1. Co₂PuSi₂ [Fmmm]: WC magnetic moment 0.00 μB per formula unit
2. SbTiO₃ [R3m]: MS2 (remark: another spin order may be lower) magnetic moment 1.00 μB per formula unit
3. Ni₁₀PdMn [C2/m]: r2SCAN+rVV10 (remark: another spin order may be lower) magnetic moment 11.41 μB per formula unit
4. USb₂O₆ [C2/m]: r2SCAN+D4 magnetic moment 0.00 μB per formula unit
5. MnSb₂S₄ [Pnma]: r2SCAN+rVV10 magnetic moment 0.00 μB per formula unit
6. RuIrMn₂Y₂Ge₄ [C222]: r2SCAN+rVV10 (remark: another spin order may be lower) magnetic moment 6.25 μB per formula unit
7. Zn₂Fe₂OTe₃ [C222]: GGA-PBEsol magnetic moment 0.00 μB per formula unit
8. Au₂GdGe₂ [I4/mmm]: r²SCAN (remark: other calculations of this phase find no net moment) magnetic moment 7.03 μB per formula unit
9. β-CuI [P3̄m1]: r2SCAN+D4 magnetic moment 0.00 μB per formula unit
10. Co₃Re [P6₃/mmc]: optB88-vdW magnetic moment 0.37 μB per formula unit
11. Fe₂LuSiC [Cmcm]: r²SCAN magnetic moment 0.00 μB per formula unit
12. TiTlSe₂ [P6₃/mmc]: GGA-PBEsol magnetic moment 0.00 μB per formula unit